DFT results

## cadmium diarsenide [I4_122]
r2SCAN+D4 results
calculated Kane energy at the minimum direct band gap: 3.21 eV